PET-OMat-S (machine-learned potential) run on Co2AlGe2 (P-3m1), +2% (0001) biaxial strain finished: mean atomic volume = 14.1 Å^3/atom
r²SCAN run on Ti2WC2Si (P-6m2) finished: mean atomic volume = 11.9 Å^3/atom
SevenNet-l3i5 (machine-learned potential) run on ScIn3AlN5 (Imm2) finished: mean atomic volume = 14.6 Å^3/atom